Computed values

Task: estimate the r²SCAN with HSE06 band edges result for a Tm self-interstitial in orthorhombic perovskite LaTmO₃ (optimal growth conditions for forming the defect).
Answer: E_form at the VBM (q = -3) 22.80 eV

Q: What does r²SCAN+rVV10 with HSE06 band edges give for a missing Te atom in monoclinic Cu₂CdSnTeSe₃ in Cm (optimal growth conditions for forming the defect) (remark: further charges may be stable)?
A: The E_form at the VBM (q = 0) is 1.37 eV.

Q: What does r²SCAN with HSE06 band edges give for Al on Ti's site in K2TiO3 in Cmcm (in the growth that favours it most)?
A: The E_form at the VBM (q = +1) is 0.74 eV and the E_form at the VBM (q = -1) is 3.17 eV.

Q: What does r²SCAN with HSE06 band edges give for H at an interstitial site in FeSi-type RuSi (optimal growth conditions for forming the defect) (remark: further charges may be stable)?
A: The E_form at the VBM (q = +1) is 1.11 eV.

Task: estimate the r²SCAN with HSE06 band edges result for interstitial Sr in α-SrSiO3 in C2/c (in the growth that favours it most) (remark: further charges may be stable).
Answer: E_form at the VBM (q = +2) -6.38 eV

Q: What does r²SCAN with HSE06 band edges give for Te replacing Sb in tetragonal LaZnSbO in P4/nmm (optimal growth conditions for forming the defect)?
A: The E_form at the VBM (q = +1) is 0.39 eV and the E_form at the VBM (q = 0) is 0.96 eV.

Task: estimate the r²SCAN with HSE06 band edges result for C on O's site in 2H-BaNiO3 in P63/mmc (in the growth that favours it most) (remark: further charges may be stable).
Answer: E_form at the VBM (q = +2) 4.49 eV and E_form at the VBM (q = +1) 3.53 eV

Task: estimate the r²SCAN with HSE06 band edges result for Ta vacancy in MgTa2O6 in P42/mnm (in the growth that favours it most).
Answer: E_form at the VBM (q = 0) 7.68 eV, E_form at the VBM (q = -1) 9.26 eV, E_form at the VBM (q = -2) 10.96 eV, E_form at the VBM (q = -3) 12.77 eV and E_form at the VBM (q = -4) 13.77 eV